First-principles data

With r2SCAN, we obtain for baddeleyite TiO₂ a unit cell volume of 116.0 Å³, a number of formula units Z of 4 and a volume per atom of 9.670 Å³.

With r2SCAN+rVV10, we obtain for Na2Sc2Sb2O (space group I4/mmm) a unit cell volume (Z = 2) of 284.2 Å³.

With SevenNet-0 (machine-learned potential), we obtain for La₂Al₃Si (space group Pmm2, #25) a unit cell volume (Z = 1) of 144.3 Å³ and a volume per atom of 24.05 Å³.

With r2SCAN, we obtain for PtAuCuIn (space group F222, #22) a unit cell volume of 256.8 Å³ and a number of atoms in the cell of 16.

With r2SCAN+D4, we obtain for ThTeF₂ (space group I-4m2, #119) a unit cell volume (8 atoms) of 187.4 Å³.

With r2SCAN, we obtain for Mg₂SnS₃O (space group Cm, #8) a unit cell volume (Z = 2) of 300.3 Å³.

With LDA, we obtain for stannite Cu₂CdSnSe₄ (space group I-42m, #121) a unit cell volume of 375.7 Å³, a number of atoms in the cell of 16 and a volume per atom of 23.48 Å³.

Calculations on NaLaHfZrO₆ (space group I-4, #82) with PBE yield a unit cell volume of 274.1 Å³, a number of formula units Z of 2 and a volume per atom of 13.70 Å³.

With r2SCAN, we obtain for Cr₂AlC (space group R3m, #160) a unit cell volume (hexagonal axes) of 131.0 Å³ and a number of formula units Z of 3.

Calculations on Ta₃NbC₄ (space group C2/m, #12) with PBE yield a unit cell volume of 179.8 Å³ and a number of formula units Z of 2.

With rev-vdW-DF2, we obtain for ZnSnN₂ (space group P-6m2, #187) a unit cell volume (4 atoms) of 60.25 Å³.

Calculations on Y2Zr2N3 (space group R-3m) with r2SCAN yield a unit cell volume (hexagonal axes) of 321.9 Å³ and a number of formula units Z of 3.

Calculations on SrIr2B2 (space group Fddd) with PBEsol yield a unit cell volume of 604.8 Å³, a number of atoms in the cell of 40 and a volume per atom of 15.12 Å³.

Calculations on PtPdMn₂ (space group C2/m, #12) with SevenNet-0 (machine-learned potential) (remark: not the ground state) yield a unit cell volume (8 atoms) of 108.2 Å³.

With PBEsol, we obtain for Lu₅In (space group P4/mmm, #123) a unit cell volume of 157.6 Å³ and a number of formula units Z of 1.

With PBE, we obtain for VO2 (space group I4/m) a unit cell volume of 294.3 Å³, a number of atoms in the cell of 24 and a volume per atom of 12.26 Å³.